Simulation summary

* L10 PdAu: GGA-PBEsol cell volume (Z = 1) 31.43 Å³
* CaZnNI (R3m, no. 160): GGA-PBE cell volume (hexagonal axes) 238.1 Å³, number of atoms in the cell 12
* tetragonal SrZrO3 (I4/mcm): SevenNet-0 (machine-learned potential) cell volume 287.8 Å³, number of formula units Z 4, volume per atom 14.39 Å³
* copper indium telluride (R3m, no. 160): PET-OMAD-S (machine-learned potential) cell volume (hexagonal axes) 354.9 Å³, number of atoms in the cell 12